Simulation summary

Compound & Space group & Functional & Plasma energy along the a direction [eV] & b-axis plasma frequency [eV] & ωp (E ∥ c) [eV] & Free-carrier plasma frequency along the direction where it is highest [eV] \\
\hline
O12 Sb3 Sn1 Tl2 & P312 & r2SCAN+rVV10 & 2.60 & 2.60 & 2.40 & 2.60 \\
Ag2 Se2 Te1 & C2/m & r2SCAN+rVV10 & 1.93 & 3.41 & 3.82 & 3.84 \\